Simulation summary

DFT-r2SCAN predicts that La<sub>5</sub>Al<sub>3</sub> (I4/mcm) has a La 5d PDOS per atom integrated over occupied states of 2.2, an E<sub>F</sub>-referenced center of mass of the occupied La 5d partial DOS of -1.31 eV, a La 4f PDOS per atom integrated over occupied states of 0.1, an E<sub>F</sub>-referenced center of mass of the occupied La 4f partial DOS of -0.80 eV, an Al 3p PDOS per atom integrated over occupied states of 2.1 and an E<sub>F</sub>-referenced center of mass of the occupied Al 3p partial DOS of -1.20 eV.
EAM (force field) predicts that Cu<sub>2</sub>Co<sub>2</sub>Al<sub>7</sub> (C2/m) (remark: doubtful: it relaxed to a cell whose proportions differ from the given one's by over 8%) has a VRH shear modulus G of 20.63 GPa, a VRH Young's modulus of 57.03 GPa, a ν<sub>H</sub> of 0.383, a v<sub>L</sub> (polycrystal) of 5.010 km s⁻¹, a transverse elastic wave velocity in the polycrystal of 2.186 km s⁻¹ and an elastic-constant Debye temperature T<sub>D</sub> of 296.9 K.
MACE-MPA-0 (machine-learned potential) predicts that Y<sub>8</sub>AsPS<sub>4</sub> (Amm2) (remark: without LO-TO splitting) has a maximum zone-center phonon frequency (no LO-TO splitting) of 307 1/cm.
r²SCAN+rVV10 predicts that Cu2WTe4 (P-42m) (at 600 K) has a cubic-to-harmonic force ratio in percent at classical thermal displacements of 26, a percent of heat-carrying phonon scattering due to four-phonon processes of 15 and an off-diagonal contribution to lattice thermal conductivity in percent of 4.
HSE12s predicts that Ti6RuPd (Pm-3) has a lowest zone-center optical phonon frequency (negative if imaginary) of -90.77 1/cm.
DFT-r2SCAN predicts that Zr<sub>2</sub>Ni<sub>3</sub>AgAl<sub>2</sub> (P3m1) has a reflectivity (450 nm) of 48 %, a reflectivity (550 nm) of 49 %, a reflectivity (633 nm) of 45 % and a reflectivity (650 nm) of 44 %.
DFT-r2SCAN predicts that C40 TaGe<sub>2</sub> has an ω<sub>p</sub> of 3.84 eV, an rms Fermi velocity ⟨v_F²⟩^(1/2) of 4.74 ×10⁵ m/s, a ρλ of 17.4 ×10⁻¹⁶ Ω m², a minimum plasma energy ħω_p of 3.82 eV, a max. plasma freq. of 3.88 eV and a product of resistivity and electron mean free path along the most favourable axis of 16.4 ×10⁻¹⁶ Ω m².
DFT-PBEsol predicts that Sn<sub>3</sub>GeSi<sub>6</sub> (R3m) (remark: without LO-TO splitting) has a maximum zone-center phonon frequency (no LO-TO splitting) of 454 1/cm.
DFT-HSE06 predicts that rock-salt CdO (+2% biaxial strain in the (001) plane) (remark: doubtful) has a calculated E<sub>g</sub>^dir of 2.008 eV. Measurements on unstrained CdO (Fm-3m) find a smallest direct gap of 2.2 eV.
DFT-r2SCAN gives Pd<sub>3</sub>AuB (Amm2) a principal component of the electric field gradient at the boron site of -0.23 ×10²¹ V/m², an asymmetry parameter of the electric field gradient at B of 0.63, an absolute value of the nuclear quadrupole coupling constant of boron of 0.222 MHz and a highest zero-field quadrupole resonance frequency of the B nuclei of 0.118 MHz.
r²SCAN+rVV10 predicts that a Sn (110)/Ge (100) stack has a shortest interfacial contact distance of 2.62 angstrom.
r²SCAN+rVV10 gives AgBi<sub>2</sub>F<sub>12</sub> (P-1) an electron effective mass m* of 31.00 m_0.